Calculated properties

## Y3Mg3IrCuZn (space group P-6, #174)
r2SCAN results
energy width ΔE of the hyperbolic window: 0.00 eV
average interband dielectric loss factor ε″ over the 800–2500 nm band: 39

## Pb2Cu(BO3)2 (space group P21/c, #14)
r2SCAN results
calculated bandgap energy: 1.54 eV

## InAlS2 (space group Cm, #8)
rVV10 results
softest optical mode frequency at q = 0 (negative if unstable): 29.98 cm⁻¹

## Zr6N (space group P-31m)
r2SCAN results
energy width ΔE of the hyperbolic window: 0.00 eV
average interband dielectric loss factor ε″ over the 800–2500 nm band: 43

## diamond-cubic Ge (space group Fd-3m)
HSEsol results
magnetic moment per atom: 0.00 μB/atom

## LaBiO4 (space group P21/c, #14)
r2SCAN results
energy above the hull (EAH): 0.0 meV per atom
cohesive energy: 5.10 eV per atom
calculated density: 7.64 g cm⁻³
formation energy with SOC: -2.095 eV per atom

## calcium-ferrite-type CaGa2O4 (space group Pnma, #62)
HSE06 with spin-orbit coupling where it matters, over all directions results
average electron effective mass: 0.32 m₀

## Sr2Ir2InSi (space group P4mm, #99)
r2SCAN results
average Bader volume per Sr atom: 22.1 Å3
average Bader volume per Ir atom: 23.9 Å3
average Bader volume per In atom: 31.4 Å3
average Bader volume per Si atom: 22.6 Å3

## Y3IrAu2In3 (space group P-62m, #189)
r2SCAN results
plasma frequency: 3.57 eV
RMS Fermi velocity: 4.33 ×10⁵ m/s
ρλ: 18.0 ×10⁻¹⁶ Ω m²
plasma frequency along the direction where it is lowest: 2.70 eV
largest principal value of ω_p: 4.87 eV
ρλ product along the best axis: 9.50 ×10⁻¹⁶ Ω m²

## amorphous Mo67Si33
r2SCAN results
remark: a learned potential made the glass
mass density (ρ): 8.203 g cm⁻³
mean coordination: 12.327
average nearest-neighbor bond length: 2.790 Å
formation energy E_f: -0.077 eV per atom

## Mg12In3Ga (space group P4/mmm, #123)
r2SCAN results
remark: metallic, and in good metals electrons carry most of the heat
bulk/shear modulus ratio: 1.99
longitudinal acoustic velocity: 4.73 km s⁻¹
sound velocity v_T (shear mode): 2.60 km s⁻¹
mean sound speed: 2.89 km s⁻¹
Θ_D: 309 K
minimum phonon thermal conductivity: 0.71 W/(m K)

## Sr2Sn(OH)8 (space group P21/c, #14)
r2SCAN results
energy above the hull (EAH): 0.0 meV per atom
cohesive energy: 4.24 eV per atom
calculated density: 3.83 g cm⁻³
formation energy with SOC: -1.701 eV per atom

## filled β-manganese Mo3Co2N, (211) surface, outermost layer Mo, subsurface 2 Mo
r2SCAN results
surface energy per unit area: 2.74 J/m^2

## C16H11Cl4CsO6 (space group P-1, #2)
r²SCAN+rVV10 results
average electron effective mass: 4.40 m₀

## LaIrAsO (space group P4/nmm, #129)
r2SCAN results
light transmittance τ_v of a 10 nm layer: 42 %
energy width ΔE of the hyperbolic window: 0.46 eV
average interband dielectric loss factor ε″ over the 800–2500 nm band: 4.5

## Li3NpPu2Te6 (space group C2/m)
r²SCAN+rVV10 results
calculated bandgap energy: 0.36 eV

## Sc7Pd2Se2 (space group Imm2, #44)
r2SCAN results
free-carrier plasma energy without interband screening: 2.05 eV
smallest principal Drude plasma energy ħω_p: 0.88 eV
lowest plasmon energy: 10.24 eV
negative of the ratio of the real to the imaginary part of the permittivity at 633 nm: 0.14
solar absorptance of an opaque sample: 50 %
light transmittance τ_v of a 10 nm layer: 41 %

## HfZr2S4Se2 (space group Cm, #8)
LDA results
V/N: 21.7 Å^3/atom

## In4Se3S (space group P63mc, #186)
r²SCAN+rVV10 results
maximum phonon wavenumber: 294 cm⁻¹
average phonon frequency: 142 cm⁻¹
first-moment Debye temperature: 273 K
largest phonon band gap: 34 cm⁻¹
ZPVE: 26.5 meV per atom
gravimetric heat capacity at constant volume (298 K): 0.261 kJ/(kg K)

## MgTi2Pt3 (space group P4/mmm, #123)
r2SCAN results
remark: without LO-TO splitting
top zone-centre optical mode: 300 cm⁻¹

## YRu2Ga2B (space group P4/mmm, #123)
PBEsol results
density of states within about 0.2 eV of the Fermi energy: 0.334 states/eV per atom
Voigt–Reuss–Hill shear modulus: 98.24 GPa
E_Hill: 245.9 GPa
elastic stiffness c11: 385.5 GPa
elastic stiffness c12: 84.07 GPa
elastic stiffness c13: 68.59 GPa

## Ca2In2S5 (space group P-3m1), +1.6% biaxial strain in the (0001) plane
vdW-DF2 results
softest optical mode frequency at q = 0 (negative if unstable): 32.50 cm⁻¹

## Ca5Mg4In4 (space group I4/m)
r2SCAN results
bulk modulus B_0: 36 GPa

## Ca5As4P4 (space group C2/m, #12), neutral point defect V_As, simulation box of 26 atoms
LDA results
calculated largest gap near E_F: 0.633 eV
calculated gap between the highest occupied and lowest unoccupied levels: 0.000 eV

## Sr5SeS4 (space group C2/m), Sr vacancy, site 2a at 0 0 0
r²SCAN+rVV10 with HSE06 band edges results
emission FWHM at 300 K for electron capture in charge state -1: 0.38 eV

## YGaSi (space group Imma)
r2SCAN results
Y 4d contribution to N(E_F) in states per eV per Y atom: 0.35
Ga 4s contribution to N(E_F) in states per eV per Ga atom: 0.015
Ga 4p contribution to N(E_F) in states per eV per Ga atom: 0.086
Si 3p contribution to N(E_F) in states per eV per Si atom: 0.12

## HfWO4 (space group P2/c, #13)
r2SCAN results
V/N: 11.9 Å^3/atom

## HfFeRuGe (space group F-43m, #216)
r2SCAN results
ΔH_f: -0.38 eV per atom

## MgCdGe2As4 (space group I-4, #82), point defect V_Ge, crystallographic site 2d, (x, y, z) = (0, 0.5, 0.75)
r²SCAN+rVV10 with HSE06 band edges results
remark: further charges may be stable
ZPL of the conduction-band-to-defect transition (initial charge state +2): 0.83 eV
reorganization energy for electron capture by the q = +2 defect: 0.45 eV
mean phonon energy of the q → q − 1 electron-capture transition with q = +2: 15 meV
Huang–Rhys factor (lower bound) for electron capture in the +2 charge state: 29.7
classical barrier height E_b for radiationless electron capture at defect charge +2: 0.08 eV
E_em (radiative e⁻ capture, initial charge +2): 0.39 eV

## SrSc2HfO6 (space group P4/mmm)
HSE06 results
lattice constant a: 3.925 Å
unit-cell parameter c: 8.096 Å
calculated density: 6.018 g cm⁻³
average nearest-neighbor distance: 2.121 Å

## GaFeN2 (space group P-4m2, #115)
vdW-DF3-opt2 results
density of states within about 0.4 eV of the Fermi energy: 0.618 states/eV per atom

## r-BS, point defect V_B, optimal growth conditions for forming the defect
r²SCAN+rVV10 with HSE06 band edges results
remark: further charges may be stable
defect formation energy with E_F halfway between the VBM and CBM: 1.25 eV